## GaY2Te in Cmcm
hybrid DFT (HSE06) results
volume: 26.4 Å³ per atom